Calculated properties

Q: What does r²SCAN with HSE06 band edges give for interstitial oxygen (O_i) in Lu3Ga5O12 garnet?
A: The full width at half maximum of the emission band at room temperature for hole capture at charge -2 is 0.68 eV.

Q: What does r²SCAN with HSE06 band edges give for carbon on the phosphorus site (C_P) in beta-CdP2 (No. 96) (Wyckoff 8b, (x, y, z) = (0.02, 0.02, 0.63))?
A: The emission bandwidth at room temperature for electron capture by a center of charge 0 is 0.27 eV.